DFT results

F4 O1 Ra1 V1 in Fdd2 by r²SCAN+U -> V 3d PDOS per atom integrated over occupied states 2.9, centroid of the occupied V 3d PDOS (E_VBM = 0) -3.43 eV, O 2p PDOS per atom integrated over occupied states 4.7, centroid of the occupied O 2p PDOS (E_VBM = 0) -3.27 eV, F 2p PDOS per atom integrated over occupied states 5.7, centroid of the occupied F 2p PDOS (E_VBM = 0) -4.44 eV
Ba7 Se5 Te1 in Cmcm by r²SCAN+rVV10 -> Ba 5p PDOS per atom integrated over occupied states 6.0, centroid of the occupied Ba 5p PDOS (E_F = 0) -14.71 eV, Te 5s PDOS per atom integrated over occupied states 1.9, centroid of the occupied Te 5s PDOS (E_F = 0) -11.91 eV, Te 5p PDOS per atom integrated over occupied states 5.4, centroid of the occupied Te 5p PDOS (E_F = 0) -3.61 eV